DFT results

Task: estimate the HSE06 result for Ba1 F6 Pb1 (R-3).
Answer: unit cell volume (hexagonal axes, 24 atoms) 373.2 Å³

Task: estimate the r²SCAN+U+rVV10 result for F15 Li1 Ti1 V2 (R3c).
Answer: conventional cell volume (hexagonal axes) 1371 Å³ and number of formula units Z 6